At the Boltzmann equation in PET-MAD, on a structure that the potential relaxed and DFT didn't, with Zr's mass set to 47.9 level, Li4ZrTi3Pd4In4 [P-43m] (temperature: 300, mass of: Zr, mass: 47.9) shows a mean lattice thermal conductivity at 300 K by the Boltzmann equation in a learned potential, with one element's mass changed of 3.43 W/(m K), a lattice thermal conductivity in its best direction at 300 K by the Boltzmann equation in a learned potential, with one element's mass changed of 3.43 W/(m K), a lattice thermal conductivity in its worst direction at 300 K by the Boltzmann equation in a learned potential, with one element's mass changed of 3.43 W/(m K), a ratio of the best direction's lattice thermal conductivity to the worst's at 300 K by the Boltzmann equation in a learned potential, with one element's mass changed of 1.00, a mean lattice thermal conductivity with one isotope of each element at 300 K by the Boltzmann equation in a learned potential, with one element's mass changed of 3.47 W/(m K) and a mean width of the phonons, as a share of their frequency, at 300 K by the Boltzmann equation in a learned potential, with one element's mass changed of 1.55 %.
According to Boltzmann equation in PET-MAD, on a structure that the potential relaxed and DFT didn't, with Zn's mass set to 200.6, ZnGa₂SiSb₄ [I4̄2m, No. 121] (temperature: 300, mass of: Zn, mass: 200.6) has a mean lattice thermal conductivity at 300 K by the Boltzmann equation in a learned potential, with one element's mass changed of 13.88 W/(m K), a lattice thermal conductivity in its best direction at 300 K by the Boltzmann equation in a learned potential, with one element's mass changed of 14.07 W/(m K), a lattice thermal conductivity in its worst direction at 300 K by the Boltzmann equation in a learned potential, with one element's mass changed of 13.50 W/(m K), a ratio of the best direction's lattice thermal conductivity to the worst's at 300 K by the Boltzmann equation in a learned potential, with one element's mass changed of 1.04, a mean lattice thermal conductivity with one isotope of each element at 300 K by the Boltzmann equation in a learned potential, with one element's mass changed of 14.77 W/(m K) and a mean width of the phonons, as a share of their frequency, at 300 K by the Boltzmann equation in a learned potential, with one element's mass changed of 0.59 %.